Calculations on Y₂Ni₄Ga₃Si (space group P4̄m2, tetragonal) with DFT-r2SCAN yield a volume of the conventional unit cell (10 atoms) of 156.8 Å³.
Calculations on antifluorite Mg2Ge (space group Fm-3m) with DFT (LDA) yield a volume of the conventional unit cell of 248.8 Å³ and a number of formula units Z of 4.
With r²SCAN+rVV10, we obtain for LiCaAlN₂ (space group P2₁/c, monoclinic) a volume of the conventional unit cell of 226.0 Å³ and a number of formula units Z of 4.
With DFT-r2SCAN, we obtain for ceria (CeO2) (space group Fm-3m) a volume of the conventional unit cell (Z = 4) of 161.0 Å³.
Calculations on Pb₄Bi (space group P3̄m1, trigonal) with DFT-r2SCAN yield a volume of the conventional unit cell (5 atoms) of 156.7 Å³.
Calculations on Rb₂AsCl₅ (space group I4mm, tetragonal) with DFT-PBEsol yield a volume of the conventional unit cell (Z = 2) of 489.1 Å³ and a volume per atom of 30.57 Å³.
With DFT-r2SCAN, we obtain for Cs4InSn2Bi (space group C2/c) a volume of the conventional unit cell of 3062 Å³ and a number of atoms in the cell of 64.
With PET-MAD-S 1.6 (machine-learned potential), we obtain for Mg4SSe3 (space group P3m1) a volume of the conventional unit cell of 203.4 Å³ and a number of formula units Z of 1.